DFT results

At the mTASK level, tin monoxide (space group #31) shows a m$_h$* (harmonic average over directions) of 0.700 m0.

At the DFT-LDA level, a 2D sheet of hafnium oxide shows a m$_h$* (harmonic average over directions) of 1.553 m0 and an in-plane ⟨Y$_{2D}$⟩ of 171.9 N/m.

According to r2SCAN meta-GGA, CaMg$_5$As$_4$ (space group #164) has a m$_h$* (harmonic average over directions) of 0.269 m0, an arithmetic mean of the Voigt and Reuss shear moduli of 31.97 GPa, a Hill-averaged Young's modulus of 80.87 GPa, an elastic modulus C$_{11}$ of 109.2 GPa and an elastic modulus C$_{12}$ of 45.98 GPa.

According to r2SCAN meta-GGA, Mg$_2$VO$_3$ (space group #12) (remark: doubtful) has a m$_h$* (harmonic average over directions) of 2.652 m0.

At the DFT-LDA level, Mg$_2$Al$_3$InO$_8$ (space group #8) (remark: doubtful) shows a m$_h$* (harmonic average over directions) of 1.810 m0.

According to GLLB-SC, BiTlF6 (space group Fm-3m) (-1.2% uniaxial strain along [001]) (remark: doubtful: the differences between the cells may be largely numerical noise or rounding) has a m$_h$* (harmonic average over directions) of 0.867 m0.

At the AK13 level, Mg$_2$CuGaSe$_4$ (space group #40) (remark: doubtful) shows a m$_h$* (harmonic average over directions) of 1.473 m0.

According to r²SCAN+D4, Sr2SeI2 (space group P-3m1) has a m$_h$* (harmonic average over directions) of 0.777 m0.

At the DFT (PBEsol) level, Ga2Se2Te (space group I41md) (+0.75% biaxial strain in the (001) plane) shows a m$_h$* (harmonic average over directions) of 0.384 m0, an E(ε) − E(0) of 0.470 meV per atom and a mean in-plane normal stress in the tension-positive convention of 0.443 GPa.

According to HLE16, tin disulfide (space group #227) (remark: doubtful) has a m$_h$* (harmonic average over directions) of 1.323 m0.

According to r2SCAN meta-GGA, BAl$_3$P$_3$Sb (space group #38) has a m$_h$* (harmonic average over directions) of 0.283 m0.

According to HSE06 hybrid DFT, K2Mg2SbBi (space group P4mm) (remark: doubtful) has a m$_h$* (harmonic average over directions) of 0.310 m0.

At the BEEF-vdW level, Na$_3$Ba$_3$As$_2$Bi (space group #189) (pressure: 4.5 GPa) shows a m$_h$* (harmonic average over directions) of 0.270 m0.

According to r²SCAN+SOC, Cd$_6$S$_4$TeSe (space group #8) has a m$_h$* (harmonic average over directions) of 0.365 m0.

At the r2SCAN meta-GGA level, BeMgHgSe$_3$ (space group #8) (remark: doubtful) shows a m$_h$* (harmonic average over directions) of 0.413 m0.

According to HSEsol, Mg$_2$Bi$_2$O$_7$ (space group #12) (remark: doubtful) has a m$_h$* (harmonic average over directions) of 1.331 m0.

At the rVV10 level, a 2D sheet of ZrSn$_2$PtSe$_8$ (space group #5) (2 ML) shows a m$_h$* (harmonic average over directions) of 2.209 m0.

At the r2SCAN meta-GGA level, NaAuPbSe$_2$ (space group #13) shows a m$_h$* (harmonic average over directions) of 0.496 m0.

According to DFT (PBEsol), LaSi$_2$NbO$_8$ (space group #119) (remark: doubtful) has a m$_h$* (harmonic average over directions) of 1.244 m0.

At the optB88-vdW level, C$_8$H$_{12}$O$_4$ (space group #2) (pressure: 2 GPa) (remark: doubtful) shows a m$_h$* (harmonic average over directions) of 2.295 m0.

At the r²SCAN-L level, AsNO (space group I212121) shows a m$_h$* (harmonic average over directions) of 2.235 m0.

According to DFT-LDA, MgCd7SSe7 (space group P3m1) has a m$_h$* (harmonic average over directions) of 0.228 m0.

At the r²SCAN+rVV10 level, Xe (space group Fm-3m) (at 4 GPa) shows a m$_h$* (harmonic average over directions) of 0.790 m0.

At the AM05 level, In2Ga2AlP5 (space group R3m) shows a m$_h$* (harmonic average over directions) of 0.218 m0.